First-principles data

Calculations on cubic CuCoHf2 (space group Fm-3m) with DFT-r2SCAN yield an energy above the ground-state hull of 56 meV per atom, a cohesive energy of the solid of 5.58 eV per atom, a density of states at the Fermi level of 0.54 per eV per atom, a γ_band of 5.12 mJ/(mol K²), a density of 12.18 g/cm3 and a ΔEf with SOC of -0.245 eV per atom.
With PBEsol+DMFT, we obtain for trigonal ZrTi2Se4Te2 (space group P-3m1) a Sommerfeld parameter γ of 5.913 mJ/(mol K²).